DFT results

With r2SCAN+rVV10, we obtain for BaScSe2 (R-3m) a unit cell volume (hexagonal axes) of 317.0 Å³, a number of formula units Z of 3 and a volume per atom of 26.42 Å³.
Calculations on RuCo (P3m1) with MACE-MPA-0 (machine-learned potential) yield a conventional cell volume (10 atoms) of 125.9 Å³.
With SevenNet-l3i5 (machine-learned potential), we obtain for Hf2MnCo (I4/mmm, No. 139) a unit-cell volume of 124.9 Å³, a number of formula units Z of 2 and a volume per atom of 15.61 Å³.
With MACE-MPA-0+D3(BJ) (machine-learned potential), we obtain for Al7As4Sb3 (R3m) a cell volume V (hexagonal axes) of 1053 Å³, a number of atoms in the cell of 42 and a volume per atom of 25.08 Å³.
With SevenNet-l3i5 (machine-learned potential), we obtain for Al2O3 (P-4m2, No. 115) a unit cell volume of 51.94 Å³ and a number of formula units Z of 1.
Calculations on ZrN (P63/mmc) with r²SCAN yield a unit-cell volume (8 atoms) of 96.64 Å³ and a volume per atom of 12.08 Å³.
Calculations on Ni3VW2O12 (P2/c, No. 13) with r²SCAN yield a unit cell volume of 364.0 Å³ and a number of atoms in the cell of 36.
Calculations on rock-salt NaF with PET-OMAD-S (machine-learned potential) yield a cell volume V (Z = 4) of 100.4 Å³.